First-principles data

Task: estimate the r²SCAN result for HfTaF6 (space group Fm-3m) (remark: doubtful: a missing or small moment may come from starting with too little spin, or none).
Answer: lowest optical phonon at the zone centre (negative if imaginary) 79.33 cm⁻¹

Task: estimate the rVV10 result for rock-salt CdS (-0.5% (110) biaxial strain).
Answer: lowest optical phonon at the zone centre (negative if imaginary) 122.8 cm⁻¹

Q: What does Stillinger-Weber (force field) give for Zn2Hg5Se7 (space group #119)?
A: The lowest optical phonon at the zone centre (negative if imaginary) is 25.31 cm⁻¹.

Task: estimate the r2SCAN+rVV10 result for CaGe3S4 (space group #6) (-1.2% (010) biaxial strain) (remark: doubtful: this method may have relaxed the cell to another structure than the given one).
Answer: lowest optical phonon at the zone centre (negative if imaginary) 53.15 cm⁻¹

Task: estimate the r²SCAN result for CuNb2 (space group #11).
Answer: lowest optical phonon at the zone centre (negative if imaginary) 87.06 cm⁻¹

Q: What does rev-vdW-DF2 give for Sn3SiGe4 (space group #38)?
A: The lowest optical phonon at the zone centre (negative if imaginary) is 38.35 cm⁻¹.

Task: estimate the GGA-PBEsol result for ZnCdMg2Se4 (space group #8).
Answer: lowest optical phonon at the zone centre (negative if imaginary) 42.00 cm⁻¹, mean electronic relative permittivity 5.938 and long-wavelength refractive index (mean over directions) 2.437

Q: What does MACE-MPA-0 (machine-learned potential) give for GaInAs2 (space group #8) (at the lattice parameters of InGaSb2)?
A: The lowest optical phonon at the zone centre (negative if imaginary) is 57.70 cm⁻¹.

Task: estimate the MACE-MPA-0 (machine-learned potential) result for La2CaBaO5 (space group #71).
Answer: lowest optical phonon at the zone centre (negative if imaginary) -133.7 cm⁻¹

Task: estimate the SevenNet-l3i5 (machine-learned potential) result for YAl2Ga2N5 (space group R3m).
Answer: lowest optical phonon at the zone centre (negative if imaginary) 46.22 cm⁻¹

Task: estimate the r²SCAN result for Ca4Cd2SbAsBi2 (space group #8).
Answer: lowest optical phonon at the zone centre (negative if imaginary) 45.17 cm⁻¹

Q: What does GGA-PBEsol give for Mg2SrH6 (space group #123) (under an applied pressure of 16 GPa)?
A: The lowest optical phonon at the zone centre (negative if imaginary) is -417.1 cm⁻¹, the mean electronic relative permittivity is 4.073, the long-wavelength refractive index (mean over directions) is 2.018 and the birefringence (extraordinary less ordinary index) is -0.147.

Task: estimate the r²SCAN result for VP4 (space group #15) (-0.8% (100) biaxial strain).
Answer: lowest optical phonon at the zone centre (negative if imaginary) 163.8 cm⁻¹

Q: What does GGA-PBEsol give for PdMo2Nb3 (space group #123)?
A: The lowest optical phonon at the zone centre (negative if imaginary) is 71.04 cm⁻¹.

Task: estimate the Stillinger-Weber (force field) result for Hg7CdS5Se3 (space group #156).
Answer: lowest optical phonon at the zone centre (negative if imaginary) 19.54 cm⁻¹

Task: estimate the MACE-MPA-0 (machine-learned potential) result for Nb2Ta2AsN3 (space group #25) (+0.8% (001) biaxial strain) (remark: doubtful: it relaxed to a cell whose proportions differ from the given one's by over 8%).
Answer: lowest optical phonon at the zone centre (negative if imaginary) 58.53 cm⁻¹

Q: What does r²SCAN give for Rh2LaSi2N (space group #139) (biaxially strained by +4.5% in the (100) plane, cell otherwise fixed)?
A: The lowest optical phonon at the zone centre (negative if imaginary) is 75.77 cm⁻¹.

Q: What does EAM (force field) give for CuPtAg (space group #129) (remark: doubtful: it relaxed to a cell whose proportions differ from the given one's by over 8%)?
A: The lowest optical phonon at the zone centre (negative if imaginary) is 49.77 cm⁻¹.

Q: What does GGA-PBEsol give for NiCuGe4 (space group #166)?
A: The lowest optical phonon at the zone centre (negative if imaginary) is 61.83 cm⁻¹.

Q: What does r2SCAN+D4 give for GaS (space group #58)?
A: The lowest optical phonon at the zone centre (negative if imaginary) is 65.96 cm⁻¹, the mean electronic relative permittivity is 6.473 and the long-wavelength refractive index (mean over directions) is 2.544.
In experiments on GaS (P63/mmc), the refractive index is 2.715 (at 633 nm). In experiments on GaS (hexagonal, P63/mmc), the electronic permittivity is 5.3 (along c).

Q: What does GGA-PBEsol give for ZrSrO3 (space group #62) (+2.25% [010]/[100] shear strain)?
A: The lowest optical phonon at the zone centre (negative if imaginary) is 93.68 cm⁻¹, the mean electronic relative permittivity is 4.669 and the long-wavelength refractive index (mean over directions) is 2.161.

Q: What does GGA-PBEsol give for AgPdAu6 (space group I4/mmm)?
A: The lowest optical phonon at the zone centre (negative if imaginary) is 62.58 cm⁻¹.

Q: What does MACE-MPA-0+D3(BJ) (machine-learned potential) give for Sn3GeS2Se6 (space group #156) (+1.6% (0001) biaxial strain)?
A: The lowest optical phonon at the zone centre (negative if imaginary) is 14.92 cm⁻¹.

Q: What does r2SCAN+rVV10 give for GeClBr (space group #12)?
A: The lowest optical phonon at the zone centre (negative if imaginary) is 46.43 cm⁻¹.

Q: What does PBE0 give for InSc2BN4 (space group #6)?
A: The lowest optical phonon at the zone centre (negative if imaginary) is -563.7 cm⁻¹.

Q: What does r²SCAN give for Na2GeN2 (space group #139)?
A: The lowest optical phonon at the zone centre (negative if imaginary) is 103.3 cm⁻¹.

Task: estimate the r²SCAN result for Tl2Fe5Cr (space group #139) (remark: doubtful).
Answer: lowest optical phonon at the zone centre (negative if imaginary) -48.96 cm⁻¹

Task: estimate the GGA-PBEsol result for In2Mg2O5 (space group #160).
Answer: lowest optical phonon at the zone centre (negative if imaginary) 62.87 cm⁻¹, mean electronic relative permittivity 4.102, long-wavelength refractive index (mean over directions) 2.025 and birefringence (extraordinary less ordinary index) -0.059

Q: What does Stillinger-Weber (force field) give for Cd2Zn4S3Se3 (space group P3m1)?
A: The lowest optical phonon at the zone centre (negative if imaginary) is 41.37 cm⁻¹.

Q: What does HSE give for Ce2N2Te (space group P-3m1)?
A: The lowest optical phonon at the zone centre (negative if imaginary) is 100.2 cm⁻¹.

Task: estimate the PET-MAD-S 1.6 (machine-learned potential) result for MoWTi2C4 (space group #10).
Answer: lowest optical phonon at the zone centre (negative if imaginary) -150.7 cm⁻¹

Q: What does GGA-PBEsol give for Ti2CuRu (space group #225)?
A: The lowest optical phonon at the zone centre (negative if imaginary) is 143.4 cm⁻¹.